DFT results

trigonal Ni7Ge2Si2 in P3m1 | r²SCAN | unit cell volume (11 atoms) 128.8 Å³ | volume per atom 11.71 Å³
YHfPd6 in Fm-3m | r²SCAN | unit cell volume 523.8 Å³ | number of atoms in the cell 32 | volume per atom 16.37 Å³
hexagonal MnIn in P6/mmm | SevenNet-0 (machine-learned potential) | unit cell volume (6 atoms) 118.5 Å³
tetragonal YTaGe in I4/mmm | PET-MAD-S 1.6 (machine-learned potential) | unit cell volume (Z = 4) 255.5 Å³ | volume per atom 21.29 Å³
tetragonal TaCu in P4/mmm | GGA-PBEsol | unit cell volume 29.16 Å³ | number of formula units Z 1 | volume per atom 14.58 Å³
monoclinic Sc6Sb5Te in C2/m | r²SCAN | unit cell volume 610.3 Å³ | number of atoms in the cell 24
Cd2PCl in P3m1 | PET-OMat-S (machine-learned potential) | unit cell volume (Z = 1) 117.9 Å³
rhombohedral CdIn2SiO6 in R-3 | HSE | unit cell volume (hexagonal axes) 341.4 Å³ | number of formula units Z 3
tetragonal CaPbZr2O6 in P4/mmm | GGA-PBEsol | unit cell volume 139.6 Å³ | number of formula units Z 1
Sr2HfSnO6 in P4/m | GGA-PBEsol | unit cell volume 134.0 Å³ | number of formula units Z 1
orthorhombic tridymite (silicon dioxide) in C2221 | GGA-PBEsol | unit cell volume 370.1 Å³ | number of atoms in the cell 24
rhombohedral LiSbTeO6 in R3 | r²SCAN | unit cell volume (hexagonal axes, 27 atoms) 296.5 Å³
trigonal Cd2SSe in P3m1 | GGA-PBEsol | unit cell volume 210.2 Å³ | number of formula units Z 2
tetragonal W2InSi3 in P4mm | GGA-PBEsol | unit cell volume (Z = 1) 89.57 Å³
tetragonal La2YAg in I4/mmm | r²SCAN | unit cell volume 493.4 Å³ | number of atoms in the cell 16
monoclinic HfNb2Si3Ge3 in C2 | r2SCAN+SOC | unit cell volume 284.1 Å³ | number of formula units Z 2
chalcopyrite zinc silicon arsenide in I-42d | PBEsol+D3 | unit cell volume 334.2 Å³ | number of formula units Z 4
TiTa2AsN in Cmcm | GGA-PBE | unit cell volume (20 atoms) 283.4 Å³ | volume per atom 14.17 Å³
ZrPd in Cmcm | r2SCANh | unit cell volume (8 atoms) 151.3 Å³
tetragonal CuAl3As2Se2 in P-4m2 | r²SCAN | unit cell volume 177.8 Å³ | number of atoms in the cell 8
triclinic MnCu2Zn8 in P-1 | r²SCAN | unit cell volume 147.7 Å³ | number of atoms in the cell 11
GaAlBP3 in P3m1 | MS1 | unit cell volume (6 atoms) 104.8 Å³
Ga2Al2N3P in Cmm2 | r²SCAN | unit cell volume 207.6 Å³ | number of formula units Z 2
Li4PaS4 in C2/m | r²SCAN | unit cell volume 406.8 Å³ | number of atoms in the cell 18 | volume per atom 22.60 Å³